DFT results

formula, symmetry, method, volume of the conventional unit cell (28 atoms) [Å³]
CuRuO5, "P2_1/c, No. 14", r2SCAN+rVV10, 284.2